Within r2SCAN+U, GaVF6 (space group R-3) is found to have an average self-force constant of Ga of 352 N/m, an average self-force constant of V of 398 N/m and an average self-force constant of F of 142 N/m.
La2NSeF (space group C2/m) was studied in r2SCAN meta-GGA, where its average self-force constant of La equals 167 N/m, its average self-force constant of N equals 146 N/m, its average self-force constant of Se equals 72 N/m and its average self-force constant of F equals 80 N/m.
Within r2SCAN+rVV10, Cs2Mn3Te4 (space group Ibam) is found to have an average self-force constant of Cs of 25 N/m, an average self-force constant of Mn of 89 N/m and an average self-force constant of Te of 86 N/m.
PrZnSbO (space group P4/nmm) was studied in r2SCAN meta-GGA, where its average self-force constant of Pr equals 164 N/m, its average self-force constant of Zn equals 64 N/m, its average self-force constant of Sb equals 105 N/m and its average self-force constant of O equals 138 N/m.
Within r2SCAN meta-GGA, CaAlAsO (space group P63mc) is found to have an average self-force constant of Ca of 93 N/m, an average self-force constant of Al of 245 N/m, an average self-force constant of As of 162 N/m and an average self-force constant of O of 178 N/m.
Within r2SCAN meta-GGA, ZnSiN2 (space group I-42d) is found to have an average self-force constant of Zn of 169 N/m, an average self-force constant of Si of 551 N/m and an average self-force constant of N of 380 N/m.
Within r2SCAN+U, Ca3Mn2O7 (space group Cmc2_1) is found to have an average self-force constant of Ca of 130 N/m, an average self-force constant of Mn of 428 N/m and an average self-force constant of O of 195 N/m.
Within r2SCAN meta-GGA, Sr7Zr(BO3)6 (space group R-3) is found to have an average self-force constant of Sr of 111 N/m, an average self-force constant of Zr of 410 N/m, an average self-force constant of B of 619 N/m and an average self-force constant of O of 299 N/m.
Sr2BiIn3O8 (space group R3m) was studied in r2SCAN meta-GGA, where its average self-force constant of Sr equals 147 N/m, its average self-force constant of Bi equals 249 N/m, its average self-force constant of In equals 243 N/m and its average self-force constant of O equals 148 N/m.
Zr2Pt2AlBi (space group I-42d) was studied in r2SCAN meta-GGA, where its average self-force constant of Zr equals 189 N/m, its average self-force constant of Pt equals 175 N/m, its average self-force constant of Al equals 115 N/m and its average self-force constant of Bi equals 163 N/m.
RbLiTeO3·2H2O (space group P1) was studied in r2SCAN meta-GGA, where its average self-force constant of Rb equals 29 N/m, its average self-force constant of Li equals 82 N/m, its average self-force constant of H equals 236 N/m, its average self-force constant of Te equals 550 N/m and its average self-force constant of O equals 322 N/m.
Mg2CoH5 (space group P4/nmm) was studied in r2SCAN meta-GGA, where its average self-force constant of Mg equals 83 N/m, its average self-force constant of Co equals 443 N/m and its average self-force constant of H equals 93 N/m.
rhombohedral BaTiO3 (space group R3m) was studied in r2SCAN meta-GGA, where its average self-force constant of Ba equals 135 N/m, its average self-force constant of Ti equals 336 N/m and its average self-force constant of O equals 168 N/m.
Within r2SCAN+rVV10, K2CuNbSe4 (space group Fddd) is found to have an average self-force constant of K of 20 N/m, an average self-force constant of Cu of 80 N/m, an average self-force constant of Nb of 365 N/m and an average self-force constant of Se of 121 N/m.
Within r2SCAN meta-GGA, LaV3O9 (space group P2_1/m) is found to have an average self-force constant of La of 145 N/m, an average self-force constant of V of 710 N/m and an average self-force constant of O of 255 N/m.
Within r2SCAN meta-GGA, Sr(NH2)2 (space group P2_1/c) is found to have an average self-force constant of Sr of 109 N/m, an average self-force constant of N of 499 N/m and an average self-force constant of H of 245 N/m.
Mn2Fe(CN)6 (space group P-31m) was studied in r2SCAN meta-GGA, where its average self-force constant of Mn equals 101 N/m, its average self-force constant of Fe equals 631 N/m, its average self-force constant of C equals 696 N/m and its average self-force constant of N equals 597 N/m.
CsRb2SiF7 (space group P4/mbm) was studied in r2SCAN meta-GGA, where its average self-force constant of Cs equals 38 N/m, its average self-force constant of Rb equals 38 N/m, its average self-force constant of Si equals 630 N/m and its average self-force constant of F equals 151 N/m.
InGa2AlO6 (space group C2/c) was studied in r2SCAN meta-GGA, where its average self-force constant of In equals 314 N/m, its average self-force constant of Ga equals 360 N/m, its average self-force constant of Al equals 271 N/m and its average self-force constant of O equals 254 N/m.
C4H6NiO6 (space group P2_1/c) was studied in r2SCAN+U+rVV10, where its average self-force constant of Ni equals 242 N/m, its average self-force constant of H equals 229 N/m, its average self-force constant of C equals 845 N/m and its average self-force constant of O equals 459 N/m.
Within r2SCAN meta-GGA, Na2Ba2UO2S4 (space group P-1) is found to have an average self-force constant of Na of 34 N/m, an average self-force constant of Ba of 76 N/m, an average self-force constant of U of 548 N/m, an average self-force constant of O of 179 N/m and an average self-force constant of S of 82 N/m.
ZrCoAs (space group F-43m) was studied in r2SCAN meta-GGA, where its average self-force constant of Zr equals 223 N/m, its average self-force constant of Co equals 172 N/m and its average self-force constant of As equals 174 N/m.
orthorhombic LuFeO3 (space group Pnma) was studied in r2SCAN+U, where its average self-force constant of Lu equals 226 N/m, its average self-force constant of Fe equals 257 N/m and its average self-force constant of O equals 187 N/m.
K2Ti4O9 (space group C2/m) was studied in r2SCAN meta-GGA, where its average self-force constant of K equals 39 N/m, its average self-force constant of Ti equals 408 N/m and its average self-force constant of O equals 217 N/m.
galenobismutite (PbBi2S4) was studied in r2SCAN+rVV10, where its average self-force constant of Pb equals 48 N/m, its average self-force constant of Bi equals 89 N/m and its average self-force constant of S equals 76 N/m.
Within r2SCAN+U, Ba2CoSbO6 (space group I4/mmm) is found to have an average self-force constant of Ba of 125 N/m, an average self-force constant of Co of 193 N/m, an average self-force constant of Sb of 515 N/m and an average self-force constant of O of 159 N/m.
Within r2SCAN meta-GGA, Pr(OH)3 (space group P63/m) is found to have an average self-force constant of Pr of 235 N/m, an average self-force constant of O of 359 N/m and an average self-force constant of H of 283 N/m.
Ga2V2O7 (space group C2/c) was studied in r2SCAN+U, where its average self-force constant of Ga equals 296 N/m, its average self-force constant of V equals 485 N/m and its average self-force constant of O equals 234 N/m.
BeP2 (space group P4_12_12) was studied in r2SCAN meta-GGA, where its average self-force constant of Be equals 154 N/m and its average self-force constant of P equals 232 N/m.
Ba8SrSb6 (space group R-3) was studied in r2SCAN+rVV10, where its average self-force constant of Ba equals 51 N/m, its average self-force constant of Sr equals 32 N/m and its average self-force constant of Sb equals 61 N/m.
Within r2SCAN meta-GGA, CaC4O4 (space group I4_1/amd) is found to have an average self-force constant of Ca of 102 N/m, an average self-force constant of C of 825 N/m and an average self-force constant of O of 419 N/m.
Within r2SCAN meta-GGA, ScIn3S6 (space group P2_1/m) is found to have an average self-force constant of Sc of 87 N/m, an average self-force constant of In of 122 N/m and an average self-force constant of S of 114 N/m.